Computed values

Q: What does r2SCAN+rVV10 give for BaPbSnF6 (space group P4/nmm, tetragonal)?
A: The cell volume V is 303.1 Å³ and the number of formula units Z is 2.